First-principles data

Q: What does r2SCAN meta-GGA give for Ni substituting for Ru (site 1 of 3) in Sc6Ru5Fe (C2/m) (1 in 10)?
A: The mean distance from the doped site to its 8 nearest neighbours is 2.772 Å and the change in volume per atom is -0.297 %.

Task: estimate the r2SCAN + SOC result for DyMgIn (P6̄2m, no. 189) (remark: The undoped crystal's own electrons and holes change the coefficient by 10 μV/K or more up to 10²⁰ per cm³ at 300 K, up to 10²¹ at 600 K and up to 10²¹ at 900 K, and the second set's often at heavier doping and lower temperature too. Those values, of which some even have their sign reversed, hang on the overlap, and on giving electrons and holes the same relaxation time. r2SCAN can close a real gap. In the DFT code and without spin-orbit coupling, HSE06 gives these bands no gap).
Answer: undoped Seebeck coefficient (300 K) -15 μV/K, undoped Seebeck coefficient (600 K) -27 μV/K and undoped Seebeck coefficient (900 K) -28 μV/K

Task: estimate the r2SCAN meta-GGA result for AgCd₂(BO₃)₂ (P1̄, no. 2).
Answer: energy above hull 50 meV/atom, cohesive energy 4.79 eV/atom and density 5.74 g/cm³

Q: What does r2SCAN meta-GGA give for Ba₈PdPt₂In (P2/m, no. 10)?
A: The nearest neighbours (Ba–Pd) is 3.13 Å, the nearest neighbours (Ba–Pt) is 3.13 Å and the nearest neighbours (Ba–In) is 3.45 Å.